Computed values

At the r²SCAN level, Y₂IrSi (Amm2) shows a nearest neighbours (Ir–Si) of 2.47 Å, a nearest neighbours (Y–Ir) of 2.96 Å and a nearest neighbours (Y–Si) of 3.00 Å.

According to r²SCAN, SrIn2 (P63/mmc) has a resistivity rise at 300 K of 0.35 % per K, a resistivity at 77 K of 8.8 μΩ cm, a current weighted mean free path at 300 K of 33 nm, a Drude lifetime at 300 K of 44 fs, an electronic thermal conductivity by Wiedemann Franz at 300 K of 17 W/(m K) and a plasma energy of 1.6 eV.

According to r²SCAN, the LaNi₂Al₅ (010) surface (Immm) (7.0 Å film) has a density of states within about 0.2 eV of the Fermi level of 0.496 states/eV per atom.

At the r2SCAN+D3(BJ)-ATM level, RbClF₆ (R3̄m) shows a lowest optical phonon at the zone centre (negative if imaginary) of -42.10 cm⁻¹, a mean electronic relative permittivity of 2.421, a long-wavelength refractive index (mean over directions) of 1.556 and a birefringence (extraordinary less ordinary index) of 0.032.

According to r²SCAN, Eu5Pb3 (I4/mcm) has a largest spin moment within a sphere of 6.96 μB and a best other order less best altermagnet of -28 meV per magnetic atom.

According to r2SCAN+rVV10 with HSE06 band edges, a Sn_As center in Ca₅Sn₂As₆ (Pbam) (site 4g at 0.13 0.8 0, in the growth that favours it most) has a formation energy with Fermi level at valence band top (charge 0) of 1.19 eV and a formation energy with Fermi level at valence band top (charge -1) of 1.20 eV.

According to r²SCAN, LiClO4 (Pnma) (remark: has imaginary modes) has a most imaginary phonon frequency of -104 cm-1, a highest phonon frequency of 1221 cm-1 and a highest longitudinal phonon frequency at gamma of 1221 cm-1.

At the r²SCAN level, the MgZn₃S₄ (210) surface (P4̄3m) (terminated by Mg (out of MgZn) over a half layer of S, a half layer of Zn and 2 S and, on the other side, terminated by a half layer of Zn over a half layer of S, Zn (out of MgZn) and 2 S) shows a mean surface energy of 0.73 J/m² and a mean tensile surface stress averaged over directions of 0.2 N/m.

According to r2SCAN with spin–orbit coupling, SrCaMnWO6 (F-43m) has an orbital moments (spins along [110], Mn) of 0.020 μB.

At the r²SCAN level, YNi₄In₆ (I4̄2m) (remark: metallic, and in good metals electrons carry most of the heat) shows a bulk over shear modulus of 1.74, a longitudinal sound speed of 4.65 km/s, a transverse sound speed of 2.65 km/s, a mean sound speed of 2.94 km/s, a Debye temperature of 328 K and a minimum lattice thermal conductivity of 0.78 W/(m K).

According to r²SCAN, V₄NiGeC₂ (P6̄m2) has a unscreened plasma energy of free electrons of 3.24 eV, a least unscreened plasma energy over polarisations of 1.80 eV, a lowest plasmon of 18.71 eV, a plasmonic quality −ε1/ε2 at 633 nm of 0.00, a sunlight absorbed by an opaque piece of 40 % and a daylight through a 10 nm film of 19 %.

According to r2SCAN+rVV10, BaBiSe₃ (P2₁2₁2₁) has a mean Bader charge (Ba) of 1.45 e, a mean Bader charge (Bi) of 1.10 e and a mean Bader charge (Se) of -0.85 e.

At the r²SCAN level, LaPdAlGe2 (I-4m2) shows a nearest neighbours (Ge–Ge) of 2.56 Å, a nearest neighbours (Al–Ge) of 2.57 Å, a nearest neighbours (Pd–Ge) of 2.57 Å and a nearest neighbours (La–Ge) of 3.24 Å.

At the r²SCAN level, Ti₃MoMn₄ (P4/mmm) shows a volume of 13.3 Å³ per atom.

According to r²SCAN, BaRhZn₃ (Imma) has a resistivity times mean free path along worst axis of 30.6 ×10⁻¹⁶ Ω m².

According to r²SCAN, Hg2F5 (P-1) has an electron effective mass of 6.30 electron masses.

At the DD-RSH-CAM level, a Li_Mg center in MgScGaO₄ (Imma) (remark: further charges may be stable) shows a transition level above valence band (0/-1) of 2.26 eV and a transition level below conduction band (0/-1) of 4.16 eV.

At the PBEsol level, a (001)-oriented slab of NiPt (about 8 Å thick, with Fe for the outermost Ni) shows a density of states within about 0.2 eV of the Fermi level of 1.023 states/eV per atom, a spin polarisation near the Fermi level of -39.31 % and a largest spin moment on one atom of 3.236 μB.

According to r²SCAN, the scheelite LaNbO₄ (101) surface (terminated by LaO over O) has a surface energy of 1.03 J/m².

At the LDA level, TiTaWAl (P4mm) (remark: doubtful: it includes the strain energy of another functional's geometry) shows a formation energy of -0.21 eV per atom.

According to r2SCAN fit to orders, Monte Carlo, MgCr₃Te₆ (P3̄1m) (transition: Curie) has a Curie temperature by the fit to orders of 478 K.

According to r²SCAN, a Be_Co center in Co₂ZrSi₂ (I4/mmm) (1 in 10) has a lattice constant a of 3.719 Å, a lattice constant c of 9.592 Å, a mean distance from the doped site to its 4 nearest neighbours of 2.246 Å and a change in volume per atom of -0.101 %.

At the Boltzmann equation in PET-OMat, on a structure that the potential relaxed and DFT didn't level, LuBeCrO₄ (Pnma) (temperature: 300) (remark: without scattering by spins) shows a mean lattice thermal conductivity at 300 K by the Boltzmann equation in a learned potential of 14.62 W/(m K), a lattice thermal conductivity in its best direction at 300 K by the Boltzmann equation in a learned potential of 18.33 W/(m K), a lattice thermal conductivity in its worst direction at 300 K by the Boltzmann equation in a learned potential of 10.60 W/(m K), a ratio of the best direction's lattice thermal conductivity to the worst's at 300 K by the Boltzmann equation in a learned potential of 1.73, a mean lattice thermal conductivity with one isotope of each element at 300 K by the Boltzmann equation in a learned potential of 14.67 W/(m K) and a lattice thermal conductivity along a at 300 K by the Boltzmann equation in a learned potential of 14.91 W/(m K).

According to r2SCAN+rVV10 with HSE06 band edges, a Sn_As center in Ba₃Si₂As₄ (C2/c) (site 8f at 0.25 0.2 0.29) (remark: further charges may be stable) has an emission width at 300 K (hole capture at charge -1) of 0.26 eV.